[OFR2] hexagonal magnesium boron nitride: unit cell volume = 172.1 Å³, number of atoms in the cell = 14